DFT-PBEsol predicts that La2PtAgZn4 in Amm2 has a volume of the unit cell (Z = 2) of 312.2 Å³.